compound; space group; theory; energy spacing of the two uppermost valence bands [eV]
C11H6Cl2FN; P-1; r²SCAN+rVV10; 0.03
yttrium diselenide; P21/c; r2SCAN meta-GGA; 0.00